Q: What does DFT (r2SCAN) give for Cu$_{4}$Au$_{4}$Al$_{3}$ in I4/mmm?
A: The formation energy from the elements is -0.24 eV/atom.

Task: estimate the DFT (r2SCAN) result for Rb2CdO2 in Pbcn.
Answer: formation energy from the elements -1.25 eV/atom

Task: estimate the r2SCAN+D3(BJ) result for GeSeS in P$\bar{4}$m2 (superlattice with 2/2 periodicity).
Answer: formation energy from the elements -0.34 eV/atom

Q: What does DFT (r2SCAN) give for Pb2ZnSTe2 in I4/mmm?
A: The formation energy from the elements is -0.40 eV/atom.

Task: estimate the TPSS result for LaBiRuAlO$_{6}$ in R3 (remark: doubtful: it includes the strain energy of another functional's geometry).
Answer: formation energy from the elements -2.17 eV/atom

Task: estimate the DFT (r2SCAN) result for Sr$_{2}$PdPtSn$_{4}$ in Amm2.
Answer: formation energy from the elements -0.74 eV/atom

Q: What does DFT (r2SCAN) give for MoGaAl$_{4}$ in P6$_{3}$22?
A: The formation energy from the elements is -0.22 eV/atom.

Task: estimate the r2SCAN+rVV10 result for Cs$_{2}$SnIBr$_{5}$ in I4mm.
Answer: formation energy from the elements -1.39 eV/atom

Q: What does r2SCAN+D4 give for Ag$_{2}$Al$_{2}$S$_{3}$Te in C2 (remark: doubtful: it includes the strain energy of another functional's geometry)?
A: The formation energy from the elements is -0.80 eV/atom.

Task: estimate the PET-MAD-S 1.6 (machine-learned potential) result for Cs$_{2}$NaBi in P6$_{3}$/mmc.
Answer: formation energy from the elements -0.53 eV/atom

Task: estimate the HSE06+D3(BJ) result for In$_{2}$SeS$_{5}$ in P1.
Answer: formation energy from the elements -0.43 eV/atom

Q: What does DFT (r2SCAN) give for Hf2ON2 in P21/m?
A: The formation energy from the elements is -2.37 eV/atom.

Task: estimate the PET-OMAD-S (machine-learned potential) result for Ir2In3 in P-3m1.
Answer: formation energy from the elements -0.12 eV/atom

Q: What does DFT (r2SCAN) give for Cr$_{3}$ReFe$_{2}$Al$_{2}$ in Fmmm?
A: The formation energy from the elements is 0.13 eV/atom.

Task: estimate the DFT (r2SCAN) result for In$_{2}$Ga$_{2}$NSb$_{3}$ in R$\bar{3}$m.
Answer: formation energy from the elements 0.22 eV/atom

Task: estimate the DFT-PBEsol result for SrPb$_{2}$Se$_{3}$ in P$\bar{3}$m1.
Answer: formation energy from the elements -1.03 eV/atom

Task: estimate the PET-OMAD-S (machine-learned potential) result for AgZnGaS$_{3}$ in Cm.
Answer: formation energy from the elements -0.61 eV/atom

In the lab, B2S3 (P21/c) shows a formation enthalpy of -60.3 kcal/mol (298.15 K, crystalline).
Q: What does DFT (r2SCAN) give for monoclinic B2S3 in P21/c?
A: The formation energy from the elements is -0.49 eV/atom.

Q: What does vdW-DF-cx give for TaWCoAl6 in P2 (remark: doubtful: it includes the strain energy of another functional's geometry)?
A: The formation energy from the elements is -0.11 eV/atom.

Task: estimate the DFT (r2SCAN) result for WRhPdPt in P4mm.
Answer: formation energy from the elements -0.19 eV/atom

Task: estimate the PET-OMAD-S (machine-learned potential) result for RbBe$_{4}$As$_{3}$ in P4/mmm.
Answer: formation energy from the elements -0.26 eV/atom

Q: What does r2SCAN+rVV10 give for Ba$_{2}$Sc$_{2}$Bi$_{2}$S in I4/mmm?
A: The formation energy from the elements is -1.35 eV/atom.

Task: estimate the DFT (r2SCAN) result for Ce$_{2}$NpO$_{6}$ in P$\bar{3}$m1.
Answer: formation energy from the elements -3.71 eV/atom

Q: What does DFT (LDA) give for Al$_{5}$P$_{4}$Sb in R3m?
A: The formation energy from the elements is -0.50 eV/atom.

Task: estimate the DFT (r2SCAN) result for LuBiV$_{2}$O$_{8}$ in I$\bar{4}$.
Answer: formation energy from the elements -2.67 eV/atom

Q: What does PET-OMat-S (machine-learned potential) give for La$_{6}$InGa$_{2}$ in P$\bar{6}$2m?
A: The formation energy from the elements is -0.39 eV/atom.

Q: What does DFT (r2SCAN) give for NaSr$_{2}$Co$_{8}$Al$_{6}$Ge$_{2}$ in P4/mmm?
A: The formation energy from the elements is -0.42 eV/atom.

Q: What does AM05 give for Hf4MnPd3 in P4/mmm?
A: The formation energy from the elements is -0.55 eV/atom.

Task: estimate the DFT (r2SCAN) result for Th$_{3}$Os in Cmcm.
Answer: formation energy from the elements -0.25 eV/atom

Measurements on GeS (Pnma) find a formation enthalpy of -69 kJ/mol (298 K).
Q: What does DFT (r2SCAN) give for rock-salt GeS in Fm-3m?
A: The formation energy from the elements is -0.14 eV/atom.

Task: estimate the PET-OMAD-S (machine-learned potential) result for PbAgBi in P63mc.
Answer: formation energy from the elements 0.06 eV/atom

Q: What does r2SCAN+U give for maricite-type NaNiPO$_{4}$?
A: The formation energy from the elements is -2.20 eV/atom.